Simulation summary

* PtCo2Pd (space group P3m1): PBEsol unit-cell volume 51.51 Å³, number of formula units Z 1
* NiSe (space group P-3m1, No. 164): rVV10 unit-cell volume (4 atoms) 77.56 Å³